Compound & Symmetry & Case & Functional & Remark & Result & experiment \\
\hline
PdZrSi & Pnma, #62 & - & DFT-PBE & - & enthalpy of formation -1.02 eV/atom & - \\
calcium hexafluoroplumbate(IV) & R$\bar{3}$, #148 & - & r2SCAN+rVV10 & - & enthalpy of formation -2.93 eV/atom & - \\
nickel(III) fluoride & C2/m, #12 & - & r2SCAN+U & - & ρ 3.18 g/cm3 & - \\
Fe$_{5}$Zr & P6/mmm, #191 & - & DFT (r2SCAN) & - & magnetic moment 1.89 μB/atom & - \\
potassium pentafluorotellurate(IV) & Pbcm, #57 & - & DD-r2SCANH with spin-orbit coupling & - & calculated energy gap 9.71 eV & - \\
Nb2C & P-3m1 & - & WC & - & calculated energy gap 0.00 eV & NbC0.5 (alloy, orthorhombic): band gap = 0 eV (a metal, no gap) \\
yttrium oxytelluride & I4/mmm, #139 & - & r2SCAN+rVV10 & - & ρ 5.91 g/cm3; E$_{coh}$ 6.68 eV/atom & - \\
SnZn$_{4}$SiO$_{8}$ & I$\bar{4}$, #82 & same cell size and shape as Zn$_{4}$GeSiO$_{8}$ & DFT (r2SCAN) & - & calculated minimum vertical band gap 2.574 eV & - \\
NiGd$_{2}$SiI & P6$_{3}$mc, #186 & - & r2SCAN+rVV10 & the magnetic order is undecided & magnetic moment 3.00 μB/atom & - \\
GaCsS$_{2}$ & C2, #5 & - & DFT (r2SCAN) & - & enthalpy of formation -1.20 eV/atom & - \\
HfZrN2 & P4/mmm & - & MACE-MPA-0 (machine-learned potential) & - & min. optical phonon freq. at Γ (imag. as negative) 113.8 cm^-1 & - \\
SnSrGe & P$\bar{6}$m2, #187 & - & r2SCAN+rVV10 & - & basal-plane ρλ 14.47 10⁻¹⁶ Ω m²; ρ × λ parallel to the c axis 27.58 10⁻¹⁶ Ω m² & - \\
K2PtH3 & Cmmm & - & DFT (r2SCAN) & - & magnetic moment 0.00 μB/atom & - \\
Mn$_{2}$Cu$_{3}$O$_{6}$ & C2/m, #12 & - & r2SCAN+rVV10 & - & ρ 5.92 g/cm3; formation energy with respect to competing phases 95 meV atom⁻¹; E$_{coh}$ 4.64 eV/atom; density of states at the Fermi level 0.23 per eV per atom & - \\
VMnF$_{5}$ & C2/c, #15 & - & DFT (r2SCAN) & - & V/N 13.2 Å³ per atom & - \\
Ni$_{4}$ThP$_{2}$ & P4$_{2}$/mnm, #136 & - & DFT (r2SCAN) & the magnetic order is undecided & maximum local moment m$_{max}$ 0.20 μB; magnetization 0.10 T; Fermi-level spin polarization magnitude 24 %; energy gain of the FM state over the most stable alternative spin configuration 3 meV per magnetic atom & - \\
Fe$_{3}$VN & P4/mmm, #123 & - & DFT (r2SCAN) & - & magnetic moment 1.45 μB/atom & - \\
AuRbSe$_{2}$ & P2/m, #10 & - & r2SCAN+rVV10 & - & bulk modulus B 25 GPa & - \\
SnTiS$_{3}$Te & P3m1, #156 & Sb at the Te position, substitution level 1/4 & DFT (LDA) & - & DOS near E$_{F}$ (about ±0.4 eV) 0.291 states/eV per atom & - \\
ordered Si$_{0.5}$Ge$_{0.25}$Sn$_{0.25}$ & Pmm2, #25 & +0.75% (001) biaxial strain & DFT-PBEsol & - & min. optical phonon freq. at Γ (imag. as negative) 73.53 cm^-1 & - \\
In$_{2}$ScAlN$_{4}$ & I$\bar{4}$m2, #119 & - & MACE-MPA-0 (machine-learned potential) & - & V/N 11.6 Å³ per atom & - \\
MoWS$_{2}$Se$_{2}$ & Cm, #8 & two-dimensional crystal, 3-layer-thick film & DFT (LDA) & - & cleavage energy 0.32 J m-2 & - \\
layered LiCoO2 & R-3m & - & RPBE & - & min. optical phonon freq. at Γ (imag. as negative) 227.8 cm^-1 & - \\
ordered RuGe$_{0.5}$Si$_{0.5}$ & P4/mmm, #123 & - & DFT (LDA) & doubtful & DOS near E$_{F}$ (about ±0.2 eV) 0.152 states/eV per atom & - \\